Calculated properties

compound  symmetry  theory  result
Ga8PdZr2  P4/mmm, #123  r2SCAN  unsigned quadrupole coupling constant (QCC) of Pd 35.8 MHz; highest ν_NQR(Pd) 10.7 MHz
Br4Cs2GeI2  I4/mmm, #139  r2SCAN+rVV10  unsigned quadrupole coupling constant (QCC) of Ge 8.10 MHz; highest ν_NQR(Ge) 1.35 MHz; zz component of the I electric-field-gradient tensor in its principal axis system 68.0 ×10²¹ V/m²; asymmetry parameter of the electric field gradient at I 0.00; unsigned quadrupole coupling constant (QCC) of I 1132 MHz; highest ν_NQR(I) 339 MHz
Bi3K3S8Ti  R-3m, #166  r2SCAN+rVV10  unsigned quadrupole coupling constant (QCC) of Bi 37.2 MHz; highest ν_NQR(Bi) 5.80 MHz; zz component of the Ti electric-field-gradient tensor in its principal axis system 0.88 ×10²¹ V/m²; asymmetry parameter of the electric field gradient at Ti 0.00; unsigned quadrupole coupling constant (QCC) of Ti 5.27 MHz; highest ν_NQR(Ti) 1.13 MHz
SrPd2In  R-3m  r2SCAN  unsigned quadrupole coupling constant (QCC) of Pd 132 MHz; highest ν_NQR(Pd) 39.5 MHz; zz component of the In electric-field-gradient tensor in its principal axis system 20.1 ×10²¹ V/m²; asymmetry parameter of the electric field gradient at In 0.00; unsigned quadrupole coupling constant (QCC) of In 374 MHz; highest ν_NQR(In) 62.4 MHz